We ran DFT (PBEsol) on CdLiSb [P63mc] and found that its ΔH_f is -0.34 eV atom⁻¹. We ran r2SCAN meta-GGA on the Mössbauer hyperfine parameters of 121Sb in Au7Ba2Sb [P-4m2] and found that its isomer shift at Sb nuclei (InSb standard) is -1.21 mm/s, its Sb quadrupole interaction eQV_zz is 9.42 mm/s, its principal component of the electric field gradient at the antimony site is -21.5 ×10²¹ V/m² and its electric field gradient asymmetry η at the antimony nucleus is 0.00. We ran r2SCAN meta-GGA on NiZnP [F-43m] and found that its theoretical VBM–CBM gap is 0.00 eV. We ran r2SCAN meta-GGA on CaLaPd5Sb2 [P4/mmm] and found that its density ρ is 8.51 g cm⁻³.